First-principles data

Q: What does r2SCAN meta-GGA give for Mg6ZnSn (P4/mmm, #123)?
A: The number of electrons in occupied 3d states per Zn atom is 10, the Zn 3d-band center vs. EF (occupied states) is -7.37 eV, the number of electrons in occupied 5s states per Sn atom is 1.8, the Sn 5s-band center vs. EF (occupied states) is -7.51 eV, the number of electrons in occupied 5p states per Sn atom is 4.2 and the Sn 5p-band center vs. EF (occupied states) is -2.77 eV.